{"formula": "YMg2Pd4Zn", "sg": "R-3m", "xc": "r2SCAN meta-GGA", "enthalpy of formation [eV/atom]": -0.7}